Simulation summary

Compound  Theory  Remark  Constant-volume specific heat (harmonic approximation, 100 K) [kJ/(kg K)]  Constant-volume specific heat (harmonic approximation, 150 K) [kJ/(kg K)]  Constant-volume specific heat (harmonic approximation, 200 K) [kJ/(kg K)]  Constant-volume specific heat (harmonic approximation, 250 K) [kJ/(kg K)]  Constant-volume specific heat (harmonic approximation, 300 K) [kJ/(kg K)]  Constant-volume specific heat (harmonic approximation, 400 K) [kJ/(kg K)]
amorphous Co0.83B0.17  r2SCAN meta-GGA  a learned potential made the glass; some cells are partly ordered  0.226  0.319  0.373  0.407  0.428  0.453